Compound & Space group & Theory & Cell volume [Å³] & Number of formula units Z \\
\hline
Ti3NbSi4 & Pmmm & PBEsol & 115.8 & 1 \\